Sr2Gd2O5 [R-3m] by PET-OMat, harmonic, at constant volume, on a structure that the potential relaxed and DFT didn't => harmonic vibrational heat capacity at T = 298 K using a machine-learning force field (MLFF) 196.2 J/(mol K)
Y3NiHfN5 [P21/c] by PET-MAD, harmonic, at constant volume, on a structure that the potential relaxed and DFT didn't => harmonic vibrational heat capacity at T = 298 K using a machine-learning force field (MLFF) 197 J/(mol K)
Ag2MgO2 [P41212] by PET-MAD, harmonic, at constant volume, on a structure that the potential relaxed and DFT didn't => harmonic vibrational heat capacity at T = 298 K using a machine-learning force field (MLFF) 104.0 J/(mol K)
La3MoAs5 [P21/c] by PET-MAD, harmonic, at constant volume, on a structure that the potential relaxed and DFT didn't => harmonic vibrational heat capacity at T = 298 K using a machine-learning force field (MLFF) 215.1 J/(mol K)